Calculated properties

BaPt2Sn (space group P6_3/mmc) / DFT-r2SCAN / total spin moment 0.00 μB per formula unit
V3GeS4O (space group P-6m2) / DFT-PBEsol (remark: another spin order may be lower) / total spin moment 6.51 μB per formula unit
Fe6ZnGe6 (space group P6/mmm) / DFT-r2SCAN / net moment per formula unit 0.00 μB
RaTeCl6 (space group R-3m) / r²SCAN+rVV10 / magnetic moment 0.00 μB/formula unit
Rb3TlAu6Se5 (space group P31m) / r²SCAN+rVV10 / total spin moment per formula unit 0.00 μB
hafnium tin carbide MAX phase / r²SCAN+rVV10 / total magnetic moment per formula unit 0.00 μB
Ba2Cr2N5 (space group I213) / DFT-r2SCAN / net moment 1.00 μB/formula unit
FeNiPd14 (space group Amm2) / DFT-r2SCAN / magnetic moment per formula unit 9.34 μB
NiFeBr2Cl2 (space group Imma) / r²SCAN+U / magnetic moment 0.00 μB/formula unit
Mo3GaB3 (space group Cmcm) / DFT-r2SCAN / magnetic moment per formula unit 0.00 μB
Sr2CdBr6 (space group R-3m) / HSE06+D3 / magnetic moment 0.00 μB per formula unit
Co2Se3 (cobalt(III) selenide) (space group R-3) / DFT-HSE06 (remark: another spin order may be lower) / total spin moment 1.26 μB/formula unit
Fe4CoAl2 (space group R-3m) / DFT (LDA) / net magnetic moment 6.94 μB/formula unit
Na10H(CH3)(CN2)4 (space group P-1) / r²SCAN+rVV10 / magnetic moment 0.00 μB per formula unit
HfAs2 (hafnium diarsenide) (space group Pnma) / r²SCAN+rVV10 / magnetic moment 0.00 μB/formula unit
CuGaRhO4 (space group Imma) / r²SCAN+U / total spin moment per formula unit 0.00 μB
CuGa2O3(OH) (space group P1) / r²SCAN+D4 / net moment 0.00 μB/formula unit
α-AuO2F6 / r²SCAN+D3(BJ) / net magnetic moment 1.00 μB per formula unit
MgMn4O5 (space group I-4m2) / DFT-PBE / total magnetic moment per formula unit 0.00 μB
Tb2Ir2Al (space group Immm) / DFT-r2SCAN (remark: 4f moments left out) / magnetic moment 0.00 μB per formula unit
Y2GaGe2 (space group P4/mbm) / DFT-r2SCAN / total spin moment per formula unit 0.00 μB
Fe5Ga (space group C2/m) / r²SCAN+SOC / magnetic moment per formula unit 12.54 μB
MoSe3 (molybdenum triselenide) (space group P2_12_12_1) / r²SCAN+rVV10 / net moment 0.00 μB/formula unit
CaCe2O4 (space group Fd-3m) / PBEsol+SOC (remark: another spin order may be lower) / total spin moment 1.92 μB/formula unit
GdAgO (space group P4/nmm) / PBEsol+U (remark: another spin order may be lower) / magnetic moment 7.00 μB per formula unit
MnAlSi (space group I4mm) / DFT-r2SCAN / total magnetic moment 0.00 μB/formula unit
Lu5Pd2Bi (space group I4/mcm) / DFT-r2SCAN / magnetic moment 0.00 μB per formula unit
Cu3GeTa3O11 (space group R-3c) / r²SCAN+U / total spin moment per formula unit 0.00 μB
Bi13O20 (space group P23) / r²SCAN+rVV10 / net moment 0.00 μB/formula unit
Y4FeRuCo2 (space group Pm) / DFT-r2SCAN (remark: another spin order may be lower) / magnetic moment per formula unit 2.99 μB
Pd13Al2 (space group P-1) / DFT-r2SCAN / net moment 0.00 μB/formula unit
zincblende gallium antimonide / DFT-PBE / net magnetic moment per formula unit 0.00 μB